Calculated properties

Formula  Space group  Method  Result
NaThAu2Ge2  P-3m1  GGA-PBE  unit cell volume (6 atoms) 133.7 Å³
HfCoInAl4  P4/mmm  r²SCAN  cell volume (7 atoms) 116.8 Å³
Ta5Au4C3  P-3m1  r²SCAN  unit-cell volume (Z = 1) 175.9 Å³; volume per atom 14.66 Å³
In$_{6}$P$_{5}$As  P3m1  GGA-PBEsol  unit cell volume 310.1 Å³; number of formula units Z 1
AlCu$_{3}$S$_{4}$  I$\bar{4}$2m  r²SCAN  cell volume V 286.4 Å³; number of atoms in the cell 16
Ba2BiPuO6  C2/m  r²SCAN  unit cell volume 338.2 Å³; number of formula units Z 2; volume per atom 16.91 Å³
CdAg$_{2}$GeSe$_{2}$Te$_{2}$  C2  LDA  volume of the unit cell 443.3 Å³; number of atoms in the cell 16; volume per atom 27.71 Å³
CsHSe  P21/m  AM05  unit cell volume 209.4 Å³; number of formula units Z 2